Simulation summary

LiPt2P in Fm-3m
functional: r2SCAN meta-GGA
unit-cell volume: 212.6 Å³
number of formula units Z: 4